{"formula": "RbGa(HPO3)2", "sg": "P63mc", "xc": "r²SCAN shifted to the HSE06 gap", "n(0)": 1.60, "ε_inf": 2.57, "589 nm refractive index": 1.62, "birefringence Δn at long wavelengths": 0.024, "birefringence at 589 nm": 0.024, "V_d": 72}
{"formula": "LaHoS3", "sg": "P21/m, No. 11", "xc": "r²SCAN shifted to the HSE06 gap", "remark": "4f levels left out", "calculated absorption onset energy minus bandgap [eV]": 0.93, "direct absorption onset at α = 10 μm⁻¹ [eV]": 3.42, "589 nm absorption coefficient due to k-conserving transitions [per μm]": 0.26, "theoretical maximum power conversion efficiency of a 0.5 μm thick solar cell from direct absorption [%]": 9.9}
{"formula": "CaIn2O4", "sg": "P21/m, No. 11", "xc": "MACE-MPA-0 (machine-learned potential)", "modulus of rigidity (Hill average) [GPa]": 38.67, "aggregate Young's modulus Y (VRH) [GPa]": 101.3, "Poisson's ratio from the Hill-averaged bulk and shear moduli": 0.309, "v_L (polycrystal) [km s⁻¹]": 5.117, "polycrystalline transverse sound velocity [km s⁻¹]": 2.688, "Debye temperature (elastic) [K]": 364.6}
{"formula": "hexagonal VB2", "xc": "PET-OMat (a learned potential that was trained on PBE), at its own relaxed structure and not DFT's", "E_f [eV/atom]": -0.73, "experiment": "formation enthalpy -203.76 kJ/mol (298 K)"}